Compound & Space group & Method & Result \\
\hline
KAcCdSe$_{3}$ & P2$_{1}$/m & r²SCAN+rVV10 & average Bader volume per K atom 22.6 Å^3; average Bader volume per Cd atom 21.0 Å^3; average Bader volume per Ac atom 26.0 Å^3; average Bader volume per Se atom 41.2 Å^3 \\
C$_{7}$H$_{6}$O$_{4}$S & P2$_{1}$/c & r²SCAN+rVV10 & average Bader volume per C atom 8.3 Å^3; average Bader volume per H atom 5.2 Å^3; average Bader volume per O atom 17.0 Å^3; average Bader volume per S atom 23.6 Å^3 \\
C$_{13}$H$_{13}$ClN$_{4}$O$_{7}$ & P-1 & r²SCAN+rVV10 & average Bader volume per C atom 9.4 Å^3; average Bader volume per H atom 5.1 Å^3; average Bader volume per O atom 16.8 Å^3; average Bader volume per N atom 11.6 Å^3; average Bader volume per Cl atom 5.4 Å^3 \\
BaIn$_{6}$Sn & P4/mmm & DFT-r2SCAN & average Bader volume per Ba atom 31.1 Å^3; average Bader volume per In atom 30.2 Å^3; average Bader volume per Sn atom 29.7 Å^3 \\
Sr$_{2}$NiAsO$_{6}$ & Fm-3m & r²SCAN+U & average Bader volume per Sr atom 15.3 Å^3; average Bader volume per Ni atom 8.2 Å^3; average Bader volume per As atom 5.6 Å^3; average Bader volume per O atom 11.9 Å^3 \\
C$_{16}$H$_{13}$FN$_{2}$O$_{2}$ & P-1 & r²SCAN+rVV10 & average Bader volume per C atom 9.2 Å^3; average Bader volume per H atom 6.0 Å^3; average Bader volume per O atom 16.2 Å^3; average Bader volume per N atom 18.2 Å^3; average Bader volume per F atom 17.0 Å^3 \\
K2Li2GeO4 & P-1 & DFT-r2SCAN & average Bader volume per K atom 19.3 Å^3; average Bader volume per Li atom 2.9 Å^3; average Bader volume per Ge atom 8.2 Å^3; average Bader volume per O atom 18.0 Å^3 \\
K$_{3}$Ag$_{3}$ZnF$_{8}$ & R-3m & DFT-r2SCAN & average Bader volume per K atom 18.5 Å^3; average Bader volume per Ag atom 20.5 Å^3; average Bader volume per Zn atom 8.6 Å^3; average Bader volume per F atom 14.4 Å^3 \\